[r²SCAN+rVV10] Na4Pt2Be (space group I4/mmm): total magnetic moment = 0.00 μB per formula unit